At the HSE06 level, monoclinic Na2SrGeSb2(PO4)6 in C2/c shows a computed Eg of 5.09 eV.

According to r2SCANh, wurtsalt ZnZrN2 in P3m1 has a computed Eg of 3.18 eV.

According to r2SCAN+SOC, rhombohedral Hf4C3 in R-3m has a computed Eg of 0.00 eV.

According to HSE06, monoclinic MnCrSbF6 in C2/c has a computed Eg of 2.35 eV.